crystal; space group; system; theory; remark; result
MgAl₂SiN₄; I4̄2m, No. 121; electron transport; HSE06 + SOC; -; "Seebeck coefficient at 300 K (doping 1e+18 per cm³) -372 μV/K; Seebeck coefficient at 300 K (doping 1e+19 per cm³) -185 μV/K; Seebeck coefficient at 300 K (doping 1e+20 per cm³) -54 μV/K"
Ag₂Zn₃F₈; C2/m, No. 12; holes in the valence band; HSE06 + SOC; The holes are so heavy that they may hop rather than move in bands, which the calculation assumes; "Seebeck coefficient at 300 K (doping 1e+18 per cm³) 778 μV/K; Seebeck coefficient at 300 K (doping 1e+19 per cm³) 580 μV/K; Seebeck coefficient at 300 K (doping 1e+20 per cm³) 382 μV/K; Seebeck coefficient at 300 K (doping 1e+21 per cm³) 183 μV/K"